Computed values

HSE06+SOC run on Ca2In2S5 [#164], p-type carriers finished: Seebeck coefficient at 600 K and a carrier concentration of 1e+18 cm⁻³ = 626 μV K⁻¹, Seebeck coefficient at 600 K and a carrier concentration of 1e+19 cm⁻³ = 429 μV K⁻¹, Seebeck coefficient at 600 K and a carrier concentration of 1e+20 cm⁻³ = 237 μV K⁻¹, Seebeck coefficient at 600 K and a carrier concentration of 1e+21 cm⁻³ = 64 μV K⁻¹
r2SCAN+SOC run on K2HfF6 [#15], negative charge carriers (e⁻) (remark: The electrons are so heavy that they may hop rather than move in bands, which the calculation assumes) finished: Seebeck coefficient at 600 K and a carrier concentration of 1e+18 cm⁻³ = -784 μV K⁻¹, Seebeck coefficient at 600 K and a carrier concentration of 1e+19 cm⁻³ = -585 μV K⁻¹, Seebeck coefficient at 600 K and a carrier concentration of 1e+20 cm⁻³ = -387 μV K⁻¹, Seebeck coefficient at 600 K and a carrier concentration of 1e+21 cm⁻³ = -190 μV K⁻¹
HSE06+SOC run on BaVO3Cl [#62], negative charge carriers (e⁻) finished: Seebeck coefficient at 600 K and a carrier concentration of 1e+18 cm⁻³ = -716 μV K⁻¹, Seebeck coefficient at 600 K and a carrier concentration of 1e+19 cm⁻³ = -517 μV K⁻¹, Seebeck coefficient at 600 K and a carrier concentration of 1e+20 cm⁻³ = -320 μV K⁻¹, Seebeck coefficient at 600 K and a carrier concentration of 1e+21 cm⁻³ = -129 μV K⁻¹
HSE06+SOC run on SrCa(O2)2 [#12], p-type carriers finished: Seebeck coefficient at 600 K and a carrier concentration of 1e+18 cm⁻³ = 795 μV K⁻¹, Seebeck coefficient at 600 K and a carrier concentration of 1e+19 cm⁻³ = 597 μV K⁻¹, Seebeck coefficient at 600 K and a carrier concentration of 1e+20 cm⁻³ = 399 μV K⁻¹, Seebeck coefficient at 600 K and a carrier concentration of 1e+21 cm⁻³ = 206 μV K⁻¹
r2SCAN+SOC run on Hg5Se4S [#160], p-type carriers (remark: The undoped crystal's own electrons and holes change the coefficient by 10 μV/K or more up to 10¹⁹ per cm³ at 300 K, up to 10²⁰ at 600 K and up to 10²⁰ at 900 K, and the second set's often at heavier doping and lower temperature too. Those values, of which some even have their sign reversed, hang on the overlap, and on giving electrons and holes the same relaxation time. r2SCAN can close a real gap) finished: Seebeck coefficient at 600 K and a carrier concentration of 1e+18 cm⁻³ = -65 μV K⁻¹, Seebeck coefficient at 600 K and a carrier concentration of 1e+20 cm⁻³ = 151 μV K⁻¹, Seebeck coefficient at 600 K and a carrier concentration of 1e+21 cm⁻³ = 89 μV K⁻¹
r2SCAN+SOC run on Na2PtS2 [Cmc21], electrons finished: Seebeck coefficient at 600 K and a carrier concentration of 1e+18 cm⁻³ = -683 μV K⁻¹, Seebeck coefficient at 600 K and a carrier concentration of 1e+19 cm⁻³ = -485 μV K⁻¹, Seebeck coefficient at 600 K and a carrier concentration of 1e+20 cm⁻³ = -290 μV K⁻¹, Seebeck coefficient at 600 K and a carrier concentration of 1e+21 cm⁻³ = -122 μV K⁻¹
r2SCAN+SOC run on KCu3Te2 [#12], negative charge carriers (e⁻) (remark: The undoped crystal's own electrons and holes change the coefficient by 10 μV/K or more up to 10¹⁸ per cm³ at 900 K, and the second set's often at heavier doping and lower temperature too. Those values hang on the gap, and on giving electrons and holes the same relaxation time. r2SCAN usually makes a gap too narrow. HSE06 gives these bands a gap of 1.28 eV) finished: Seebeck coefficient at 600 K and a carrier concentration of 1e+18 cm⁻³ = -458 μV K⁻¹, Seebeck coefficient at 600 K and a carrier concentration of 1e+19 cm⁻³ = -284 μV K⁻¹, Seebeck coefficient at 600 K and a carrier concentration of 1e+20 cm⁻³ = -176 μV K⁻¹, Seebeck coefficient at 600 K and a carrier concentration of 1e+21 cm⁻³ = -60 μV K⁻¹
r2SCAN+SOC run on n = 3 Ruddlesden–Popper Sr4Ti3O10, negative charge carriers (e⁻) finished: Seebeck coefficient at 600 K and a carrier concentration of 1e+18 cm⁻³ = -600 μV K⁻¹, Seebeck coefficient at 600 K and a carrier concentration of 1e+19 cm⁻³ = -402 μV K⁻¹, Seebeck coefficient at 600 K and a carrier concentration of 1e+20 cm⁻³ = -207 μV K⁻¹, Seebeck coefficient at 600 K and a carrier concentration of 1e+21 cm⁻³ = -61 μV K⁻¹
r2SCAN+SOC run on Ba3SrO4 [#65], p-type carriers finished: Seebeck coefficient at 600 K and a carrier concentration of 1e+18 cm⁻³ = 712 μV K⁻¹, Seebeck coefficient at 600 K and a carrier concentration of 1e+19 cm⁻³ = 515 μV K⁻¹, Seebeck coefficient at 600 K and a carrier concentration of 1e+20 cm⁻³ = 322 μV K⁻¹, Seebeck coefficient at 600 K and a carrier concentration of 1e+21 cm⁻³ = 161 μV K⁻¹
HSE06+SOC run on Ag2Mo2O7 [P-1], holes finished: Seebeck coefficient at 600 K and a carrier concentration of 1e+18 cm⁻³ = 753 μV K⁻¹, Seebeck coefficient at 600 K and a carrier concentration of 1e+19 cm⁻³ = 555 μV K⁻¹, Seebeck coefficient at 600 K and a carrier concentration of 1e+20 cm⁻³ = 358 μV K⁻¹, Seebeck coefficient at 600 K and a carrier concentration of 1e+21 cm⁻³ = 172 μV K⁻¹
r2SCAN+SOC run on UTiNb2O10 [#70], negative charge carriers (e⁻) (remark: The electrons are so heavy that they may hop rather than move in bands, which the calculation assumes) finished: Seebeck coefficient at 600 K and a carrier concentration of 1e+18 cm⁻³ = -833 μV K⁻¹, Seebeck coefficient at 600 K and a carrier concentration of 1e+19 cm⁻³ = -634 μV K⁻¹, Seebeck coefficient at 600 K and a carrier concentration of 1e+20 cm⁻³ = -436 μV K⁻¹, Seebeck coefficient at 600 K and a carrier concentration of 1e+21 cm⁻³ = -234 μV K⁻¹
HSE06+SOC run on Mg2CdZnSe4 [I-42m], holes finished: Seebeck coefficient at 600 K and a carrier concentration of 1e+18 cm⁻³ = 649 μV K⁻¹, Seebeck coefficient at 600 K and a carrier concentration of 1e+19 cm⁻³ = 451 μV K⁻¹, Seebeck coefficient at 600 K and a carrier concentration of 1e+20 cm⁻³ = 260 μV K⁻¹, Seebeck coefficient at 600 K and a carrier concentration of 1e+21 cm⁻³ = 108 μV K⁻¹